{"formula": "Sc2Ni2Si", "sg": "Immm, No. 71", "xc": "HSE12s", "lowest Γ-point phonon frequency excluding acoustic modes (imaginary reported as negative) [cm-1]": 164.3}
{"formula": "TlTeH", "sg": "P-1", "xc": "r2SCAN+rVV10", "remark": "doubtful: it relaxed to a cell whose proportions differ from the given one's by over 8%", "lowest Γ-point phonon frequency excluding acoustic modes (imaginary reported as negative) [cm-1]": 13.27}
{"formula": "double perovskite Sr2NdTaO6", "case": "Sr_Nd defect", "xc": "HSE06 hybrid DFT", "remark": "4f levels left out", "charge-state transition level (1+/1−) referenced to the VBM [eV]": 0.88, "charge-state transition level (1+/1−) under the CBM [eV]": 4.39}
{"formula": "CaAu5Al2", "sg": "Immm, No. 71", "xc": "r2SCAN meta-GGA", "CIELAB lightness L*": 90, "color coordinate a*": -3, "b*": 3, "chroma (C*_ab)": 4}
{"formula": "W5N6", "sg": "P6_3/mcm, No. 193", "case": "B_i defect", "xc": "r2SCAN meta-GGA", "total magnetic moment of the cell with one extra B atom relative to the pristine cell [μ_B]": 0.00}
{"formula": "MgSnN2", "sg": "Pna21", "case": "interstitial B", "xc": "r2SCAN meta-GGA", "remark": "may include the filling of a band", "E_b of one added B atom [eV]": -2.44}
{"formula": "hcp zinc", "xc": "r2SCAN meta-GGA", "intrinsic resistivity at 300 K [micro-ohm cm]": 6, "measured": "resistivity = 6.1 μΩ cm (293 K, commercial zinc, about 0.1% Pb)"}
{"formula": "Cs5(AsO4)F2", "sg": "Amm2, No. 38", "xc": "r2SCAN+rVV10 shifted to the HSE06 gap", "RI at 589 nm (along a)": 1.65, "b-axis refractive index at 589 nm": 1.65, "c-axis refractive index at 589 nm": 1.64}